Calculated properties

CdAg$_{2}$SiSe$_{4}$ (I-42m), Va$_\text{Ag}$[0] center, silver-rich environment; r²SCAN+rVV10; defect formation energy 0.33 eV
Ta3Nb2CrC6 (P3m1), neutral Cr-on-Ta antisite (site 2 of 3), 48-atom cell, from the pure elements; r2SCAN; defect formation energy 1.84 eV